Simulation summary

crystal	space group	theory	bare intraband plasma frequency ħω_p [eV]	unscreened plasma energy (minimum over polarisation directions) [eV]	lowest plasmon frequency [eV]	solar absorptance of an opaque sample [%]	T<sub>vis</sub> of a 10 nm film [%]	width of the hyperbolic region [eV]
NbCrB<sub>2</sub>	Amm2	r2SCAN	4.57	4.09	22.95	43	22	0.00